Simulation summary

cubic Cr$_{7}$Ge in Pm$\bar{3}$ by PET-OMat-S (machine-learned potential) => unit cell volume (Z = 1) 94.71 Å³, volume per atom 11.84 Å³
monoclinic Na$_{2}$CdGe$_{2}$Se$_{6}$ in Cc by r2SCAN+rVV10 => unit cell volume (44 atoms) 1194 Å³
trigonal ordered Mg$_{4.5}$Hg$_{0.5}$Al$_{2}$Se$_{8}$ in P$\bar{3}$m1 by r2SCAN meta-GGA => unit cell volume (30 atoms) 678.0 Å³
orthorhombic Cd$_{3}$CTe in Pmmm by SevenNet-l3i5 (machine-learned potential) => unit cell volume 119.8 Å³, number of atoms in the cell 5